SnSiGe2 (P-4m2), Bi substituting for Ge (next to 4 Si), 1 in 16 by DFT-HSE06 → computed gap between the highest occupied and lowest unoccupied levels 0.000 eV
SiGe (Pmmn), neutral Si-on-Ge antisite, 32-atom cell by DFT-PBEsol → computed gap between the highest occupied and lowest unoccupied levels 0.115 eV
Ga5AlAsSb5 (Pm), substitutional Sn on the Ga site (site 5 of 5), 1 in 20 by DFT-PBEsol → computed gap between the highest occupied and lowest unoccupied levels 0.000 eV
In5Ga2P7 (R3m), substitutional Si on the Ga site (site 1 of 2), 1 in 6 by DFT (LDA) → computed gap between the highest occupied and lowest unoccupied levels 0.000 eV
pyrite-type lead dioxide (Pa-3), substitutional Cl on the O site, 1 in 16 by AM05 → computed gap between the highest occupied and lowest unoccupied levels 0.000 eV
ordered Mg0.5Cd0.5S0.75Te0.25 (R3m), substitutional Bi on the Te site, 1 in 4 by DFT-HSE06 → computed gap between the highest occupied and lowest unoccupied levels 0.000 eV
MgCuP (F-43m), neutral P vacancy, 24-atom cell by SCAN+rVV10 → computed gap between the highest occupied and lowest unoccupied levels 0.000 eV
monoclinic indium germanate, substitutional Mo on the In site, 1 in 6 by CAM-B3LYP → computed gap between the highest occupied and lowest unoccupied levels 4.485 eV, total magnetization of the cell 3 Bohr magnetons, maximum spin magnetic moment on a single atom 2.022 Bohr magnetons